Calculated properties

DFT-r2SCAN predicts that La3Ni4Ge4 (No. 71) has a percentage lattice strain Δa/a at 1% volume dilatation of 0.42, a Δb/b (%) per 1% ΔV/V of 0.29 and a percentage lattice strain Δc/c at 1% volume dilatation of 0.28.
r2SCAN+rVV10 predicts that SrCuSb (P63/mmc) has a percentage lattice strain Δa/a at 1% volume dilatation of 0.23 and a percentage lattice strain Δc/c at 1% volume dilatation of 0.55.
DFT-r2SCAN gives CuAl2-type iron digermanide a percentage lattice strain Δa/a at 1% volume dilatation of 0.34 and a percentage lattice strain Δc/c at 1% volume dilatation of 0.32.
DFT-r2SCAN predicts that SrRuO3 (I4/mcm) has a percentage lattice strain Δa/a at 1% volume dilatation of 0.36 and a percentage lattice strain Δc/c at 1% volume dilatation of 0.28.
DFT-r2SCAN predicts that Mg3In (No. 194) has a percentage lattice strain Δa/a at 1% volume dilatation of 0.32 and a percentage lattice strain Δc/c at 1% volume dilatation of 0.36.
DFT-r2SCAN predicts that CaTiO3 (calcium titanate) (No. 63) has a percentage lattice strain Δa/a at 1% volume dilatation of 0.37, a Δb/b (%) per 1% ΔV/V of 0.31 and a percentage lattice strain Δc/c at 1% volume dilatation of 0.32.
r2SCAN+rVV10 gives ZrSe3 (zirconium triselenide) (No. 11) a percentage lattice strain Δa/a at 1% volume dilatation of 0.26, a Δb/b (%) per 1% ΔV/V of 0.15 and a percentage lattice strain Δc/c at 1% volume dilatation of 0.60.
DFT-r2SCAN predicts that Sr3Nb2O7 (No. 139) has a percentage lattice strain Δa/a at 1% volume dilatation of 0.32 and a percentage lattice strain Δc/c at 1% volume dilatation of 0.36.
r2SCAN+U predicts that LiSrFeF6 (No. 14) has a percentage lattice strain Δa/a at 1% volume dilatation of 0.22, a Δb/b (%) per 1% ΔV/V of 0.34 and a percentage lattice strain Δc/c at 1% volume dilatation of 0.44.
DFT-r2SCAN predicts that Gd3ScO6 (No. 36) has a percentage lattice strain Δa/a at 1% volume dilatation of 0.37, a Δb/b (%) per 1% ΔV/V of 0.35 and a percentage lattice strain Δc/c at 1% volume dilatation of 0.28.
DFT-r2SCAN gives α-Ta5Si3 (I4/mcm) a percentage lattice strain Δa/a at 1% volume dilatation of 0.30 and a percentage lattice strain Δc/c at 1% volume dilatation of 0.40.
DFT-r2SCAN predicts that Sr3ZnNb2O9 (P-3m1) has a percentage lattice strain Δa/a at 1% volume dilatation of 0.34 and a percentage lattice strain Δc/c at 1% volume dilatation of 0.33.
r2SCAN+U gives Fe2AlO4 (No. 119) (remark: In frozen waves, with the same functional and other k-points, the mode nearest to the one at 555i cm⁻¹ lies at 453i, so that frequency is doubtful; In frozen waves, with the same functional and other k-points, the mode nearest to the one at 71 cm⁻¹ lies at 145, so that frequency is doubtful; In frozen waves, with the same functional and other k-points, the mode nearest to the one at 170 cm⁻¹ lies at 151, so that frequency is doubtful; In frozen waves, with the same functional and other k-points, the mode nearest to the one at 544 cm⁻¹ lies at 515, so that frequency is doubtful) a percentage lattice strain Δa/a at 1% volume dilatation of 0.36 and a percentage lattice strain Δc/c at 1% volume dilatation of 0.28.
r2SCAN+U predicts that TiO (P-62m) has a percentage lattice strain Δa/a at 1% volume dilatation of 0.33 and a percentage lattice strain Δc/c at 1% volume dilatation of 0.34.
DFT-r2SCAN gives α-CoSn3 a percentage lattice strain Δa/a at 1% volume dilatation of 0.53, a Δb/b (%) per 1% ΔV/V of 0.25 and a percentage lattice strain Δc/c at 1% volume dilatation of 0.23.
DFT-r2SCAN gives trirutile copper(II) tantalate a percentage lattice strain Δa/a at 1% volume dilatation of 0.39 and a percentage lattice strain Δc/c at 1% volume dilatation of 0.22.
DFT-r2SCAN predicts that wurtsalt ZnZrN2 (No. 156) has a percentage lattice strain Δa/a at 1% volume dilatation of 0.32 and a percentage lattice strain Δc/c at 1% volume dilatation of 0.37.
r2SCAN+rVV10 predicts that PdBi2 (I4/mmm) has a percentage lattice strain Δa/a at 1% volume dilatation of 0.19 and a percentage lattice strain Δc/c at 1% volume dilatation of 0.62.
r2SCAN+rVV10 predicts that Cs2Se3 (Cmc21) has a percentage lattice strain Δa/a at 1% volume dilatation of 0.35, a Δb/b (%) per 1% ΔV/V of 0.20 and a percentage lattice strain Δc/c at 1% volume dilatation of 0.46.
DFT-r2SCAN gives Cu7Ag (P4/mmm) a percentage lattice strain Δa/a at 1% volume dilatation of 0.33 and a percentage lattice strain Δc/c at 1% volume dilatation of 0.35.
DFT-r2SCAN predicts that Ti2Rh (No. 139) has a percentage lattice strain Δa/a at 1% volume dilatation of 0.29 and a percentage lattice strain Δc/c at 1% volume dilatation of 0.41.
r2SCAN+U predicts that triclinic bismuth nickelate has a percentage lattice strain Δa/a at 1% volume dilatation of 0.31, a Δb/b (%) per 1% ΔV/V of 0.22 and a percentage lattice strain Δc/c at 1% volume dilatation of 0.48.
DFT-r2SCAN gives SrSc2F8 (No. 12) a percentage lattice strain Δa/a at 1% volume dilatation of 0.30, a Δb/b (%) per 1% ΔV/V of 0.32 and a percentage lattice strain Δc/c at 1% volume dilatation of 0.35.